When Gd2 Mo4 O15 [P-1] is calculated with r2SCAN meta-GGA, the 1/α at 30.4 nm (TDDFT) is 18.3 nm, the 1/α at 58.4 nm (TDDFT) is 12.2 nm, the 30.4 nm reflectivity calculated with time-dependent DFT is 0.64 % and the 58.4 nm reflectivity calculated with time-dependent DFT is 3.7 %.